DFT results

Ga5Ta6 (#194) was studied in r2SCAN meta-GGA, where its tantalum 5d density of states at the Fermi energy per eV per tantalum atom equals 0.64, its gallium 4s density of states at the Fermi energy per eV per gallium atom equals 0.013 and its gallium 4p density of states at the Fermi energy per eV per gallium atom equals 0.20.

HfFe6Ge6-type LuSn6V6 was studied in r2SCAN meta-GGA, where its lutetium 5d density of states at the Fermi energy per eV per lutetium atom equals 0.14, its lutetium 4f density of states at the Fermi energy per eV per lutetium atom equals 0.001, its vanadium 3d density of states at the Fermi energy per eV per vanadium atom equals 0.49, its tin 5s density of states at the Fermi energy per eV per tin atom equals 0.011 and its tin 5p density of states at the Fermi energy per eV per tin atom equals 0.092.

Hf5In3 (P4/mmm) was studied in r2SCAN meta-GGA, where its hafnium 5d density of states at the Fermi energy per eV per hafnium atom equals 0.95, its indium 5s density of states at the Fermi energy per eV per indium atom equals 0.033 and its indium 5p density of states at the Fermi energy per eV per indium atom equals 0.34.

AuIn2S (R-3m) was studied in r2SCAN meta-GGA, where its gold 5d density of states at the Fermi energy per eV per gold atom equals 0.060, its indium 5s density of states at the Fermi energy per eV per indium atom equals 0.15, its indium 5p density of states at the Fermi energy per eV per indium atom equals 0.20 and its sulfur 3p density of states at the Fermi energy per eV per sulfur atom equals 0.17.

Ge2MnRh4 (#166) was studied in r2SCAN meta-GGA, where its manganese 3d density of states at the Fermi energy per eV per manganese atom equals 0.31, its rhodium 4d density of states at the Fermi energy per eV per rhodium atom equals 0.34, its germanium 4s density of states at the Fermi energy per eV per germanium atom equals 0.033 and its germanium 4p density of states at the Fermi energy per eV per germanium atom equals 0.14.

Within r2SCAN meta-GGA, Ag2SbSe4Te (#15) is found to have a silver 4d density of states at the Fermi energy per eV per silver atom of 0.085, an antimony 5s density of states at the Fermi energy per eV per antimony atom of 0.075, an antimony 5p density of states at the Fermi energy per eV per antimony atom of 0.076, a tellurium 5s density of states at the Fermi energy per eV per tellurium atom of 0.023, a tellurium 5p density of states at the Fermi energy per eV per tellurium atom of 0.96 and a selenium 4p density of states at the Fermi energy per eV per selenium atom of 0.34.

Rh2AuAl3 (P4/mmm) was studied in r2SCAN meta-GGA, where its rhodium 4d density of states at the Fermi energy per eV per rhodium atom equals 0.37, its gold 5d density of states at the Fermi energy per eV per gold atom equals 0.071 and its aluminum 3p density of states at the Fermi energy per eV per aluminum atom equals 0.17.

La6NOSn2 (#225) was studied in r2SCAN+rVV10, where its lanthanum 5d density of states at the Fermi energy per eV per lanthanum atom equals 0.95, its lanthanum 4f density of states at the Fermi energy per eV per lanthanum atom equals 0.17, its tin 5s density of states at the Fermi energy per eV per tin atom equals 0.012, its tin 5p density of states at the Fermi energy per eV per tin atom equals 0.28, its oxygen 2p density of states at the Fermi energy per eV per oxygen atom equals 0.046 and its nitrogen 2p density of states at the Fermi energy per eV per nitrogen atom equals 0.063.